| Compound | Symmetry | Functional | Volume of the unit cell [Å³] | Number of formula units Z |
|---|---|---|---|---|
| NaP3H2 | Cc | DFT-r2SCAN | 480.2 | 4 |